Computed values

compound & functional & result \\
\hline
TiSi2 (111) (C54 structure)/Cd (0001) interface & r²SCAN+rVV10 & interface separation energy 0.94 J m⁻²; min(W_sep, 2γ_metal) 0.92 J m⁻²; equilibrium contact angle 0 deg; interfacial distance 2.25 angstrom \\
F-43m AlSb(110) on P4/nmm LaCuOSe(100) & r²SCAN+rVV10 & work of separation per unit area 0.654 J m⁻²; shortest interatomic distance across the interface 1.79 angstrom; interface dipole potential step ΔV 1.53 eV \\